Calculated properties

According to r2SCAN+SOC, intermetallic Ti2NbRh3 [P4/mmm] has a near-Fermi-level density of states (DOS, window half-width ≈ 0.2 eV) of 0.902 states/eV per atom.